Simulation summary

Compound	Space group	Case	Method	Highest power factor over relaxation time (with a coefficient of at least 100 microvolt per K, 300 K) [×10¹⁰ W/(m K² s)]	Highest power factor over relaxation time (with a coefficient of at least 100 microvolt per K, 600 K) [×10¹⁰ W/(m K² s)]
Ga2SeS2	Imm2	electrons	r²SCAN + spin-orbit coupling	2.0	18